Computed values

Crystal & Theory & Calculated band gap E_g of PtSe₂ [eV] & Calculated band gap E_g of BiBrTe [eV] \\
\hline
BiBrTe/PtSe₂ vdW heterojunction & HSE06 with r2SCAN's spin-orbit shift & 1.74 & 1.41 \\